Simulation summary

At the SevenNet-0 (machine-learned potential) level, rock salt HfN shows a unit cell volume (8 atoms) of 93.41 Å³ and a volume per atom of 11.68 Å³. At the PET-MAD-S 1.6 (machine-learned potential) level, YScS in P4/nmm shows a unit cell volume of 124.6 Å³ and a number of atoms in the cell of 6. According to r2SCAN, tetragonal CsCl2 in P42/nmc, No. 137 has a unit cell volume of 479.8 Å³ and a number of formula units Z of 4. At the GFN1-xTB (tight binding) level, SiGe in P-3m1 shows a unit cell volume of 92.25 Å³ and a number of atoms in the cell of 4. According to r2SCAN, HfSn2O6 in P42/mnm has a unit cell volume of 221.0 Å³ and a number of atoms in the cell of 18. At the SevenNet-l3i5+D3(BJ) (machine-learned potential) level, monoclinic SnHf2S6 in C2/m, No. 12 shows a unit cell volume of 393.8 Å³, a number of formula units Z of 2 and a volume per atom of 21.88 Å³. At the PBEsol level, orthorhombic Ag2SiO3 in Pmmn, No. 59 shows a unit cell volume (Z = 2) of 151.1 Å³. At the HSE06 level, orthorhombic AgYBaSe3 in Cmcm, No. 63 shows a unit cell volume (24 atoms) of 652.3 Å³. According to PBE+U, Ag3NiB2O6 in P21/c has a unit cell volume (Z = 2) of 286.6 Å³. At the PBE level, orthorhombic GaCuTa in Cmcm, No. 63 shows a unit cell volume of 349.4 Å³ and a number of formula units Z of 8. According to r2SCAN, Pd5AlI2 in I4/mmm has a unit cell volume of 339.8 Å³ and a number of formula units Z of 2. According to r2SCAN, PtGe in I-4m2 has a unit cell volume (4 atoms) of 68.10 Å³. According to r2SCAN, rhombohedral MoNbLiO6 in R3, No. 146 has a unit cell volume (hexagonal axes) of 318.1 Å³ and a number of formula units Z of 3. According to r2SCAN, orthorhombic Ag9Pd4Sc11 in Cmmm, No. 65 has a unit cell volume (Z = 2) of 924.0 Å³ and a volume per atom of 19.25 Å³. According to PBE+D3(BJ), 3R-MoSSe has a unit cell volume (hexagonal axes, Z = 3) of 165.5 Å³ and a volume per atom of 18.38 Å³. At the vdW-DF3-opt2 level, rhombohedral Al6Pt2W3Nb in R3m, No. 160 shows a unit cell volume (hexagonal axes, 36 atoms) of 536.5 Å³.